DFT results

Task: estimate the RPA+ on HSE06's orbitals result for Au migration by the interstitial mechanism in GaP (zinc-blende, charge +1) (remark: In earlier runs, with structures that HSE06 relaxed itself, its barrier was 0.37 eV, so r2SCAN's may not suit this or the later methods).
Answer: migration barrier in all three dimensions 0.46 eV

Q: What does HSE06 hybrid DFT give for Cu migration by the interstitial mechanism in ZrO2 (space group P21/c) (monoclinic, charge +1)?
A: The barrier to migration along the (1 0 0) plane is 1.68 eV.